Computed values

r2SCAN+SOC run on Tl₂HgGeTe₄ in I4̄2m, hole carriers (remark: The undoped crystal's own electrons and holes change the coefficient by 10 μV/K or more up to 10¹⁹ per cm³ at 300 K, up to 10²⁰ at 600 K and up to 10²⁰ at 900 K, and the second set's often at heavier doping and lower temperature too. Those values, of which some even have their sign reversed, hang on the gap, and on giving electrons and holes the same relaxation time. r2SCAN usually makes a gap too narrow. HSE06 gives these bands a gap of 0.32 eV) finished: thermopower S with 1e+18 carriers/cm³ at 900 K = -128 μV K⁻¹, thermopower S with 1e+19 carriers/cm³ at 900 K = -104 μV K⁻¹, thermopower S with 1e+20 carriers/cm³ at 900 K = 103 μV K⁻¹, thermopower S with 1e+21 carriers/cm³ at 900 K = 104 μV K⁻¹
r2SCAN+rVV10 run on C₃H₂₀Cl₂N₂O₅Pt in P1̄ finished: energy above hull (E_hull) = 150 meV/atom, cohesive energy per atom = 3.71 eV per atom, calculated density = 2.37 g/cm³, ΔHf (incl. SOC) = -0.613 eV per atom